Simulation summary

rhombohedral InScLa2O6 [R3] | r2SCAN | total spin moment 0.00 μB per formula unit
orthorhombic FeCa3N3 [Cmcm] | PBEsol (remark: other calculations of this phase find no net moment) | total spin moment 2.18 μB per formula unit
TiMoO4F2 [Pc] | r2SCAN+rVV10 | total spin moment 0.00 μB per formula unit
tetragonal SnInAuTe4 [I-4] | r2SCAN+rVV10 | total spin moment 0.00 μB per formula unit
hexagonal Ta4GeSi7 [P6222] | r2SCAN | total spin moment 0.00 μB per formula unit
tetragonal AlNi15O16 [P4/mmm] | r2SCAN+U | total spin moment 1.00 μB per formula unit
triclinic Ag2Cr3Se6O18 [P-1] | r2SCAN (remark: another spin order may be lower) | total spin moment 8.00 μB per formula unit
cubic OsCa2H6 [Fm-3m] | PBE | total spin moment 0.00 μB per formula unit
monoclinic InBiO4 [P2/c] | HSE06+D3 | total spin moment 0.00 μB per formula unit
AgCo3CuAl3 [P4mm] | HSE06 (remark: another spin order may be lower) | total spin moment 5.19 μB per formula unit
rhombohedral TaCrN2 [R-3m] | LDA (remark: other calculations of this phase find no net moment) | total spin moment 1.75 μB per formula unit
orthorhombic GaPt2UGe [Cmme] | r2SCAN | total spin moment 0.00 μB per formula unit